[HSE] BeTe(100)/GaAs(100) interface, lattice match 2: VBM of BeTe relative to GaAs = 0.14 eV
[r²SCAN+rVV10] Ba8RhAs3Br4 (R-3m): volume per atom = 37.1 Å³ per atom
[r²SCAN+rVV10] PaPuBr5 (P21/m): shortest Pa–Br bond length = 2.93 angstrom, shortest Pu–Br bond length = 2.98 angstrom
[PBEsol+DMFT at 600 K with a fixed double counting] La2CoTiAsN3 (P4/nmm), double counting: fixed, bands: pbesol, kelvin: 600: smaller of the magnetic-ion shares of the valence and conduction band edge states in DMFT, taken as 0 when no gap exists or a wide band sets it = 0.00 %
[DFT-LDA] Ir2PtNiAl4 (P4mm), neutral Ni-on-Ir antisite (8-fold site), 32-atom cell: electronic density of states near the Fermi level (within about 0.4 eV) = 0.317 states/eV per atom
[r²SCAN] Bi3O5 (P-1): average Bader volume of Bi = 19.2 Å³, average Bader volume of O = 15.3 Å³
[r²SCAN+rVV10] C18H28CuN6O10 (#2): VBM offset between the two spin channels = 0.50 eV, E_CBM(opposite spin) − E_CBM = 0.00 eV
[r²SCAN] Cu2Mg(PO4)2 (P1), at 300 K: frequency at 50% cumulative lattice thermal conductivity for 100 nm grains = 82 1/cm, frequency at 90% cumulative lattice thermal conductivity for 100 nm grains = 212 1/cm
[HSE] CuSn2 (#225), fixed PdSn2 cell: theoretical band-gap energy = 0.00 eV
[r²SCAN] MnAgAuAl (F-43m): total magnetic moment per atom = 1.03 μB/atom
[r²SCAN] BaSc4In5 (#123): barium 5p occupation number per atom = 5.9, occupied Ba 5p band center relative to the Fermi level = -14.23 eV, scandium 3d occupation number per atom = 1.9, occupied Sc 3d band center relative to the Fermi level = -1.65 eV, indium 5s occupation number per atom = 1.3, occupied In 5s band center relative to the Fermi level = -5.81 eV
[PET-MAD-S 1.6 (machine-learned potential)] Hf4RhCu (Cmmm): bulk modulus K = 125 GPa
[r²SCAN] Sc3RhC4 (#71): shear modulus of elasticity = 121 GPa, elastic modulus (E) = 299 GPa, lateral contraction ratio ν = 0.24, density ρ = 5.12 g/cm³, inverse volume compressibility = 187 GPa, A_U = 0.16
[r²SCAN shifted to the HSE06 gap] Ag3P2O7 (Imma): n_a(589 nm) = 1.42, refractive index n along [010] at λ = 589 nm = 1.52, refractive index for 589 nm light polarised parallel to the c-axis = 0.62
[r²SCAN] CePtGe (Pmmn), neutral Pt vacancy, site 4e at 0.25 0.6 0.92, Pt-rich: unrelaxed defect formation energy = 2.46 eV
[r²SCAN] Hf2IrPd (#12): shortest Hf–Ir bond length = 2.68 angstrom, shortest Hf–Pd bond length = 2.77 angstrom
[r²SCAN+rVV10] InGaTe (P3m1): shear modulus of elasticity = 21.2 GPa, elastic modulus (E) = 53.1 GPa, lateral contraction ratio ν = 0.25, density ρ = 6.45 g/cm³, inverse volume compressibility = 34.3 GPa, A_U = 2.6
[r²SCAN] Mn3Ir (#139): maximum on-site magnetic moment = 3.70 μB, magnetisation μ_0M = 0.00 T, magnitude of the spin polarization at the Fermi level = 0.00 %, energy of the lowest non-ferromagnetic order relative to the ferromagnetic state = -259 meV per magnetic atom; vs lab value: Mn3Ir (phase not stated): ordered moment = 2.6 μB (for Mn)
[r²SCAN] NaLiB4O7 (Fdd2) (remark: signs depend on the cell's orientation): r23 (ionic) = 0.69 pm/V, r51 (ionic) = 0.44 pm/V, r42 (ionic) = 0.50 pm/V, r33 (ionic) = -0.05 pm/V, r13 (ionic) = 0.12 pm/V
[r²SCAN+SOC] Ag2CdGeTe3Se (#8) (remark: doubtful: it includes the strain energy of another functional's geometry): ΔH_f = -0.24 eV/atom
[r²SCAN+rVV10] AgGaIBr3 (P1): shear modulus of elasticity = 4.7 GPa, elastic modulus (E) = 12.5 GPa, lateral contraction ratio ν = 0.34, density ρ = 4.57 g/cm³, inverse volume compressibility = 12.5 GPa, A_U = 2.4
[r²SCAN+rVV10] amorphous Si40Al31Ti19B10 oxide (remark: a learned potential made the glass): density ρ = 2.72 g/cm³
[r²SCAN] Na3AsS3 (#198), temp. 300 K: frequency below which phonons contribute 50% of κ_L = 38 1/cm, frequency below which phonons contribute 90% of κ_L = 90 1/cm
[r²SCAN+U] CaMnO(AsO4) (#19): manganese 3d occupation number per atom = 4.9, centroid of the occupied Mn 3d PDOS (E_VBM = 0) = -3.44 eV, arsenic 4s occupation number per atom = 0.5, centroid of the occupied As 4s PDOS (E_VBM = 0) = -9.65 eV, arsenic 4p occupation number per atom = 1.2, centroid of the occupied As 4p PDOS (E_VBM = 0) = -5.98 eV
[HSE] Ti2PdPtZn2In2 (#115): theoretical band-gap energy = 0.00 eV
[r²SCAN] Mg2Hg2Zn3CdS8 (#6): m_e* = 0.17 m_e
[r²SCAN] CaAcOsO6 (P312): principal component of the electric field gradient at the oxygen site = 3.69 ×10²¹ V/m², oxygen electric field gradient (EFG) asymmetry parameter = 0.16, magnitude of C_Q(O) = 2.29 MHz, highest zero-field quadrupole resonance frequency of the O nuclei = 0.683 MHz
[r²SCAN+rVV10] ordered SrSe0.75S0.25 (#166): one-dimensional rms displacement of Sr atoms at 298 K = 0.093 angstrom, one-dimensional rms displacement of Se atoms at 298 K = 0.093 angstrom, one-dimensional rms displacement of S atoms at 298 K = 0.094 angstrom
[r²SCAN] CaSiB (#187): average Bader volume of Ca = 13.2 Å³, average Bader volume of Si = 14.9 Å³, average Bader volume of B = 19.5 Å³
[r²SCAN with independent particles and HSE06's gap, at 589 nm] CaNb2O4 (#57): birefringence at 589 nm (if below the direct band gap) = 1.289, n at 589 nm (for ħω < direct E_g) = 3.10
[r²SCAN] PbFCl-type CaClF: ΔH_f = -3.52 eV/atom
[r²SCAN] GaBPAs (#160), (0001) biaxial strain, ε = +2.4%: min. optical phonon freq. at Γ (imag. as negative) = 112.8 1/cm